DFT results

1. epsilon-Fe: GGA-PBEsol conventional cell volume 19.60 Å³, number of atoms in the cell 2
2. Y<sub>3</sub>RhPd (space group P-1, no. 2): r²SCAN conventional cell volume 240.8 Å³, number of formula units Z 2
3. CaGd<sub>2</sub>ThAs<sub>4</sub> (space group I4/mmm, no. 139): r²SCAN conventional cell volume (Z = 2) 423.4 Å³
4. BiSbO<sub>3</sub> (space group Pnma, no. 62): r2SCAN+D4 conventional cell volume 346.2 Å³, number of formula units Z 4
5. LiAg2InCl6 (space group R3): r²SCAN conventional cell volume (hexagonal axes, Z = 3) 681.3 Å³
6. ZnCu (space group P63/mmc): GGA-PBEsol conventional cell volume 49.42 Å³, number of atoms in the cell 4
7. Ag<sub>3</sub>Ga<sub>2</sub>AlS<sub>6</sub> (space group I-4, no. 82): r²SCAN conventional cell volume 1026 Å³, number of atoms in the cell 48
8. Ni<sub>5</sub>ZnP (space group P4/mmm, no. 123): r²SCAN conventional cell volume 78.68 Å³, number of formula units Z 1
9. LaAcBiI<sub>5</sub> (space group C2/m, no. 12): r2SCAN+rVV10 conventional cell volume 1277 Å³, number of atoms in the cell 32
10. cubic Rb<sub>2</sub>KFeF<sub>6</sub>: WC conventional cell volume 678.1 Å³, number of atoms in the cell 40, volume per atom 16.95 Å³
11. FrAg<sub>2</sub>CuTe<sub>2</sub> (space group C2/m, no. 12): GAM (remark: doubtful: it relaxed to a cell whose proportions differ from the given one's by over 8%) conventional cell volume (12 atoms) 504.1 Å³, volume per atom 42.01 Å³
12. Sr (space group P6<sub>3</sub>/mmc, no. 194): revTPSS conventional cell volume (4 atoms) 217.9 Å³
13. KYHf<sub>2</sub>O<sub>6</sub> (space group Amm2, no. 38): MACE-MPA-0 (machine-learned potential) conventional cell volume 280.8 Å³, number of formula units Z 2, volume per atom 14.04 Å³
14. Ag2CdGeS3Se (space group Cm): MACE-MPA-0 (machine-learned potential) conventional cell volume (16 atoms) 394.4 Å³
15. GaBiTe2 (space group R-3m): GAM conventional cell volume (hexagonal axes) 436.6 Å³, number of atoms in the cell 12
16. BaHCl (space group P4/nmm, no. 129): vdW-DF2 conventional cell volume (Z = 2) 147.9 Å³
17. C<sub>2</sub>H<sub>6</sub>Hg (space group P2<sub>1</sub>/c, no. 14): rVV10 conventional cell volume 381.7 Å³, number of atoms in the cell 36
18. AuCuSn<sub>2</sub> (space group Pnnm, no. 58): WC conventional cell volume (Z = 2) 167.4 Å³
19. ZnGe<sub>4</sub>Te<sub>5</sub> (space group P3m1, no. 156): r2SCAN+rVV10 conventional cell volume 274.8 Å³, number of atoms in the cell 10
20. Ge<sub>3</sub>C (space group P3m1, no. 156): GFN1-xTB (tight binding) conventional cell volume 147.6 Å³, number of formula units Z 2
21. CaTaIr<sub>2</sub>Al (space group I-4m2, no. 119): WC conventional cell volume (Z = 2) 190.6 Å³, volume per atom 19.06 Å³
22. LaNiSiH (space group P4/nmm, no. 129): r²SCAN conventional cell volume 128.9 Å³, number of atoms in the cell 8
23. SrBeBiH (space group P3m1, no. 156): r²SCAN conventional cell volume (Z = 1) 80.88 Å³
24. Lu<sub>2</sub>MgOs (space group Fm-3m, no. 225): r2SCAN+rVV10 conventional cell volume 322.9 Å³, number of formula units Z 4, volume per atom 20.18 Å³